First-principles data

- La2GaAl2Pb (P-6m2): PET-MAD-S 1.6 (machine-learned potential) bulk modulus B_0 68 GPa
- Ba2GaSbO (P21/m): r2SCAN+rVV10 theoretical electronic band gap 0.33 eV
- Zr2Ni2Ag (P4/mbm): DFT-r2SCAN total magnetic moment per atom 0.00 μB/atom
- Sb2(PO4)3 (R-3): DFT-r2SCAN C11 112 GPa, C12 19.2 GPa, C13 42.5 GPa, C33 74.7 GPa, C44 54.5 GPa, C14 -3.2 GPa
- stannite CuZn2GaSe4 (I-42m): DFT-r2SCAN theoretical electronic band gap 1.04 eV
- RhPd3 (I4/mmm): DFT-r2SCAN unscreened free-electron (Drude) plasma energy 6.18 eV, unscreened plasma energy (minimum over polarisation directions) 5.37 eV, lowest plasmon frequency 8.01 eV, plasmonic quality factor −ε_1/ε_2 at 633 nm 0.77, fraction of incident sunlight absorbed by an opaque specimen 24 %, T_vis of a 10 nm film 17 %
- Pd5Cu2Au4 (C2/m): DFT-r2SCAN average interband contribution to Im(ε) in the 800–2500 nm range 42
- B33 HfNi (Cmcm): DFT-r2SCAN calculated density 12.39 g/cc, decomposition energy (negative if stable) -76 meV atom⁻¹, cohesive energy (E_coh) 6.04 eV/atom, density of states at the Fermi level 0.55 per eV per atom